DFT results

Crystal  Symmetry  Method  Remark  Result  expt.
PrBO3  Pnma  r²SCAN  -  max. phonon frequency 1403 cm-1; highest LO phonon frequency at Γ 1403 cm-1; mean phonon frequency 496 cm-1; Debye temperature θ_D from the average phonon frequency 951 K; widest gap in the phonon density of states 295 cm-1; zero-point energy 92.2 meV per atom  -
B2 uranium antimonide  -  r2SCAN+rVV10  may be too low, without LO-TO splitting  max. phonon frequency 145 cm-1  -
RbB3N2H12  P21/c, No. 14  r²SCAN  -  max. phonon frequency 3469 cm-1; mean phonon frequency 1190 cm-1; Debye temperature θ_D from the average phonon frequency 2282 K; widest gap in the phonon density of states 959 cm-1; zero-point energy 221.2 meV per atom; specific heat at constant volume at 298 K 1.01 kJ/(kg K)  -
double perovskite NaLa2TaO6  -  r²SCAN  -  max. phonon frequency 740 cm-1; mean phonon frequency 303 cm-1; Debye temperature θ_D from the average phonon frequency 582 K; widest gap in the phonon density of states 78 cm-1; zero-point energy 56.4 meV per atom; specific heat at constant volume at 298 K 0.351 kJ/(kg K)  -
3C-gallium phosphide  -  r²SCAN  -  max. phonon frequency 397 cm-1; highest LO phonon frequency at Γ 397 cm-1; mean phonon frequency 251 cm-1; Debye temperature θ_D from the average phonon frequency 482 K; widest gap in the phonon density of states 77 cm-1; zero-point energy 46.8 meV per atom  zone-centre LO phonon 50.2 meV (Raman scattering), Debye temperature 460 K (zincblende, 0 K)
Sc2HfS5  Cmcm, No. 63  r²SCAN  -  max. phonon frequency 447 cm-1; highest LO phonon frequency at Γ 447 cm-1; mean phonon frequency 212 cm-1; Debye temperature θ_D from the average phonon frequency 407 K; widest gap in the phonon density of states 0 cm-1; zero-point energy 39.5 meV per atom  -
Sb2Te2Se  R3m, No. 160  r2SCAN+rVV10  -  max. phonon frequency 182 cm-1; mean phonon frequency 92 cm-1; Debye temperature θ_D from the average phonon frequency 176 K; widest gap in the phonon density of states 0 cm-1; zero-point energy 17.1 meV per atom; specific heat at constant volume at 298 K 0.212 kJ/(kg K)  -
Zr2FePdSb2  I-42d, No. 122  r²SCAN  -  max. phonon frequency 288 cm-1; highest LO phonon frequency at Γ 288 cm-1; mean phonon frequency 170 cm-1; Debye temperature θ_D from the average phonon frequency 327 K; widest gap in the phonon density of states 0 cm-1; zero-point energy 31.7 meV per atom  -
Ca2Cr2O7  P-1, No. 2  r2SCAN+U  may be too low, without LO-TO splitting  max. phonon frequency 964 cm-1  -
HgZnSe2  P-4m2, No. 115  r2SCAN+rVV10  -  max. phonon frequency 223 cm-1; highest LO phonon frequency at Γ 223 cm-1; mean phonon frequency 128 cm-1; Debye temperature θ_D from the average phonon frequency 245 K; widest gap in the phonon density of states 0 cm-1; zero-point energy 23.7 meV per atom  -
Zr3Cu4Si2  P-62m, No. 189  r²SCAN  -  max. phonon frequency 383 cm-1; mean phonon frequency 201 cm-1; Debye temperature θ_D from the average phonon frequency 386 K; widest gap in the phonon density of states 79 cm-1; zero-point energy 37.4 meV per atom; specific heat at constant volume at 298 K 0.352 kJ/(kg K)  -
Mg2TeSe  Cm  r2SCAN+rVV10  -  max. phonon frequency 322 cm-1; highest LO phonon frequency at Γ 322 cm-1; mean phonon frequency 176 cm-1; Debye temperature θ_D from the average phonon frequency 337 K; widest gap in the phonon density of states 79 cm-1; zero-point energy 32.7 meV per atom  -
CaNb2F12  C2, No. 5  r2SCAN+rVV10  -  max. phonon frequency 758 cm-1; highest LO phonon frequency at Γ 755 cm-1; mean phonon frequency 293 cm-1; Debye temperature θ_D from the average phonon frequency 562 K; widest gap in the phonon density of states 111 cm-1; zero-point energy 54.5 meV per atom  -
Cd2SeS  P3m1  r2SCAN+rVV10  -  max. phonon frequency 293 cm-1; highest LO phonon frequency at Γ 293 cm-1; mean phonon frequency 148 cm-1; Debye temperature θ_D from the average phonon frequency 284 K; widest gap in the phonon density of states 38 cm-1; zero-point energy 27.6 meV per atom  -
barium selenate  I41/a, No. 88  r²SCAN  -  max. phonon frequency 926 cm-1; highest LO phonon frequency at Γ 926 cm-1; mean phonon frequency 356 cm-1; Debye temperature θ_D from the average phonon frequency 682 K; widest gap in the phonon density of states 399 cm-1; zero-point energy 66.2 meV per atom  -
NaAg3O2  Ibam, No. 72  r²SCAN  -  max. phonon frequency 544 cm-1; highest LO phonon frequency at Γ 544 cm-1; mean phonon frequency 223 cm-1; Debye temperature θ_D from the average phonon frequency 427 K; widest gap in the phonon density of states 62 cm-1; zero-point energy 41.4 meV per atom  -
CsTiBr3  C2/m, No. 12  r2SCAN+U+rVV10  -  max. phonon frequency 254 cm-1; mean phonon frequency 108 cm-1; Debye temperature θ_D from the average phonon frequency 207 K; widest gap in the phonon density of states 30 cm-1; zero-point energy 20.0 meV per atom; specific heat at constant volume at 298 K 0.288 kJ/(kg K)  -
NiPd2F9  P321, No. 150  r2SCAN+U  has imaginary modes; may be too low, without LO-TO splitting  max. phonon frequency 623 cm-1  -
yttrium oxysulfate  C2/c, No. 15  r²SCAN  -  max. phonon frequency 1240 cm-1; highest LO phonon frequency at Γ 1239 cm-1; mean phonon frequency 444 cm-1; Debye temperature θ_D from the average phonon frequency 852 K; widest gap in the phonon density of states 325 cm-1; zero-point energy 82.6 meV per atom  Debye temperature 360 K (powder, calorimetric, common value for Y, La and Eu compounds, +/-50 K, heat-pulse calorimetry)
CoGeTe3  R-3  r2SCAN+rVV10  -  max. phonon frequency 277 cm-1; mean phonon frequency 150 cm-1; Debye temperature θ_D from the average phonon frequency 288 K; widest gap in the phonon density of states 67 cm-1; zero-point energy 27.9 meV per atom; specific heat at constant volume at 298 K 0.230 kJ/(kg K)  -
Y3MnInS7  P63, No. 173  r²SCAN  -  max. phonon frequency 387 cm-1; highest LO phonon frequency at Γ 387 cm-1; mean phonon frequency 191 cm-1; Debye temperature θ_D from the average phonon frequency 367 K; widest gap in the phonon density of states 34 cm-1; zero-point energy 35.5 meV per atom  -
CsFe2S3  Cmcm, No. 63  r2SCAN+rVV10  -  max. phonon frequency 415 cm-1; highest LO phonon frequency at Γ 413 cm-1; mean phonon frequency 200 cm-1; Debye temperature θ_D from the average phonon frequency 383 K; widest gap in the phonon density of states 75 cm-1; zero-point energy 37.2 meV per atom  -
SrAu2Ga2  P4/nmm  r²SCAN  -  max. phonon frequency 185 cm-1; mean phonon frequency 106 cm-1; Debye temperature θ_D from the average phonon frequency 203 K; widest gap in the phonon density of states 0 cm-1; zero-point energy 19.7 meV per atom; specific heat at constant volume at 298 K 0.196 kJ/(kg K)  -
TiW7  P4/mmm  r²SCAN  -  max. phonon frequency 311 cm-1; mean phonon frequency 178 cm-1; Debye temperature θ_D from the average phonon frequency 342 K; widest gap in the phonon density of states 66 cm-1; zero-point energy 33.1 meV per atom; specific heat at constant volume at 298 K 0.140 kJ/(kg K)  -
BaFe2(PO4)2  P1, No. 1  r2SCAN+U  -  max. phonon frequency 1170 cm-1; highest LO phonon frequency at Γ 1169 cm-1; mean phonon frequency 441 cm-1; Debye temperature θ_D from the average phonon frequency 846 K; widest gap in the phonon density of states 303 cm-1; zero-point energy 82.0 meV per atom  -
KCaBe2(BO3)2F  P-31c  r²SCAN  -  max. phonon frequency 1402 cm-1; highest LO phonon frequency at Γ 1402 cm-1; mean phonon frequency 534 cm-1; Debye temperature θ_D from the average phonon frequency 1025 K; widest gap in the phonon density of states 203 cm-1; zero-point energy 99.3 meV per atom  -
CuSnIrS4  Imma, No. 74  r²SCAN  -  max. phonon frequency 389 cm-1; highest LO phonon frequency at Γ 389 cm-1; mean phonon frequency 229 cm-1; Debye temperature θ_D from the average phonon frequency 439 K; widest gap in the phonon density of states 12 cm-1; zero-point energy 42.6 meV per atom  -
Bi2GaO5  C2/c, No. 15  r²SCAN  has imaginary modes; may be too low, without LO-TO splitting  max. phonon frequency 718 cm-1  -
alpha-quartz-type boron arsenate  -  r²SCAN  -  max. phonon frequency 1130 cm-1; highest LO phonon frequency at Γ 1130 cm-1; mean phonon frequency 550 cm-1; Debye temperature θ_D from the average phonon frequency 1055 K; widest gap in the phonon density of states 169 cm-1; zero-point energy 102.3 meV per atom  -
Hg2CdTe2Se  Cmc21  r2SCAN+rVV10  may be too low, without LO-TO splitting  max. phonon frequency 186 cm-1  -
magnesium metagermanate  Pbca, No. 61  r²SCAN  -  max. phonon frequency 921 cm-1; highest LO phonon frequency at Γ 921 cm-1; mean phonon frequency 417 cm-1; Debye temperature θ_D from the average phonon frequency 799 K; widest gap in the phonon density of states 96 cm-1; zero-point energy 77.5 meV per atom  -
SnV3O8  P1, No. 1  r2SCAN+U  -  max. phonon frequency 826 cm-1; highest LO phonon frequency at Γ 806 cm-1; mean phonon frequency 400 cm-1; Debye temperature θ_D from the average phonon frequency 767 K; widest gap in the phonon density of states 0 cm-1; zero-point energy 74.4 meV per atom  -